DFT results

1. VMo$_2$ [#12]: PBEsol+DMFT Sommerfeld coefficient γ 4.506 mJ/(mol K²)